crystal  space group  system  functional  band gap to the lowest conduction band at (0.5, 0.5, 0) on the Brillouin zone boundary [eV]
CuInxAl1−xTe2 (x = 0.75)  I-42d  random mixed crystal  HSE06  1.61